First-principles data

Calculations on VB2 (Cmmm) with PET-OMAD-S (machine-learned potential) yield a cell volume V of 45.97 Å³ and a number of atoms in the cell of 6. With DFT-PBEsol, we obtain for MgFePd$_{6}$ (Fmm2, orthorhombic) a unit-cell volume (Z = 4) of 462.5 Å³ and a volume per atom of 14.45 Å³. With DFT-r2SCAN, we obtain for MgNi$_{4}$Ga$_{8}$ (I4/mmm, tetragonal) a cell volume of 361.9 Å³ and a number of atoms in the cell of 26. Calculations on NbGa (Cmmm) with MS-B86bl yield a cell volume (4 atoms) of 65.68 Å³ and a volume per atom of 16.42 Å³. With r2SCAN+rVV10, we obtain for LiAl$_{5}$As$_{4}$Te$_{2}$ (Pmc2$_{1}$, orthorhombic) a conventional cell volume (24 atoms) of 593.0 Å³ and a volume per atom of 24.71 Å³. Calculations on ZrSnGe2Si4O16 (Cm) with DFT-r2SCAN yield a conventional cell volume of 446.4 Å³ and a number of formula units Z of 2. With DFT (LDA), we obtain for GeSn$_{5}$N$_{8}$ (I$\bar{4}$, tetragonal) a conventional cell volume (28 atoms) of 384.8 Å³. With EAM (force field), we obtain for D0a TiCu$_{3}$ a cell volume V of 106.2 Å³, a number of atoms in the cell of 8 and a volume per atom of 13.28 Å³. With DFT-PBEsol, we obtain for Ti$_{4}$C$_{2}$GeZn (P$\bar{6}$m2, hexagonal) a unit cell volume (Z = 1) of 105.7 Å³. With DFT-r2SCAN, we obtain for YAu3O6 (C2/c) a unit-cell volume of 1080 Å³ and a number of formula units Z of 8. Calculations on W$_{3}$O$_{6}$(P$_{2}$O$_{7}$) (P$\bar{6}$2m, hexagonal) with r2SCAN+rVV10 yield a unit cell volume of 504.0 Å³, a number of atoms in the cell of 36 and a volume per atom of 14.00 Å³. Calculations on LaRu$_{2}$As$_{2}$ (I4/mmm, tetragonal) with PET-MAD-S 1.6 (machine-learned potential) yield a cell volume of 190.6 Å³, a number of atoms in the cell of 10 and a volume per atom of 19.06 Å³. With MACE-MPA-0 (machine-learned potential), we obtain for SrNiAuZn (R3m, rhombohedral) a conventional cell volume (hexagonal axes) of 268.6 Å³ and a number of formula units Z of 3. With SevenNet-0 (machine-learned potential), we obtain for NpS (Fm-3m) a conventional cell volume (Z = 4) of 168.7 Å³ and a volume per atom of 21.09 Å³. Calculations on BiSbTe$_{3}$ (P2$_{1}$/m, monoclinic) with PET-OMAD-S+D3(BJ) (machine-learned potential) yield a volume of the conventional unit cell (Z = 2) of 305.8 Å³. Calculations on Ta$_{4}$GaTe$_{2}$Se$_{2}$S$_{4}$ (Imm2, orthorhombic) with optB88-vdW yield a volume of the conventional unit cell (26 atoms) of 610.6 Å³ and a volume per atom of 23.49 Å³.